Task: estimate the DFT (r2SCAN) result for Ti3NbSn2 (space group Cmmm).
Answer: elastic modulus c11 169 GPa, elastic modulus c12 95.4 GPa, elastic modulus c13 115 GPa, elastic modulus c22 203 GPa, elastic modulus c23 81.2 GPa and elastic modulus c33 166 GPa